Calculated properties

r2SCAN + spin-orbit coupling run on 1T-VSe2 finished: V orbital moment for magnetization along the c axis = -0.027 Bohr magnetons, orbital moment of V for a-axis magnetisation = -0.022 Bohr magnetons
r2SCAN+rVV10 run on trigonal MnS2 in P-3m1, #164 finished: F_vib including zero-point energy at 50 K = 46 meV per atom, F_vib including zero-point energy at 100 K = 45 meV per atom, F_vib including zero-point energy at 200 K = 33 meV per atom, F_vib including zero-point energy at 298 K = 13 meV per atom, F_vib including zero-point energy at 600 K = -91 meV per atom, F_vib including zero-point energy at 1000 K = -286 meV per atom